DFT results

Crystal  Space group  System  Functional  Remark  Result
Ba2In4Ga3Al  P-4m2  -  DFT (r2SCAN)  -  real relative permittivity (n² − k²) at 633 nm 1.2; absorptive part ε_2 of the complex permittivity for 633 nm light 27
SrTcF6  R-3  -  DFT (r2SCAN)  -  spin splitting between the valence band edges 2.46 eV; conduction band edge splitting ΔE_c between spin channels 1.48 eV
BaIn6(1 1 0)  Cmmm  -  DFT (r2SCAN)  perhaps lowered by a distortion  E_surf 0.47 J/m2
Cu2Al2SeS3  C2  F_{S}, 4c site (0.25, 0.27, 0.74), most favorable growth conditions for this defect  r2SCAN with HSE06 band edges  -  formation energy at the VBM for charge state +1 0.63 eV; formation energy at the VBM for charge state 0 2.96 eV; formation energy at the VBM for charge state -1 4.78 eV